First-principles data

compound	symmetry	case	theory	remark	result
Y6WO12	R-3	point defect Mg_Y, in the growth that favours it most	r2SCAN with HSE06 band edges	further charges may be stable	energy of formation for net charge +1 with the electron chemical potential at the VBM 0.80 eV; energy of formation for net charge 0 with the electron chemical potential at the VBM 2.03 eV; energy of formation for net charge -1 with the electron chemical potential at the VBM 3.11 eV
Mn4SnS8	R-3m	-	r²SCAN	-	manganese 3d density of states at the Fermi energy per eV per manganese atom 0.48; tin 5s density of states at the Fermi energy per eV per tin atom 0.14; tin 5p density of states at the Fermi energy per eV per tin atom 0.10; sulfur 3p density of states at the Fermi energy per eV per sulfur atom 0.42